Compound & Space group & Method & Energy of mixing from MgSb2 and MgAs2 in the Pna21 structure [meV/atom] \\
\hline
ordered MgSb0.25As1.75 & P1, triclinic & MS2 & 9.508 \\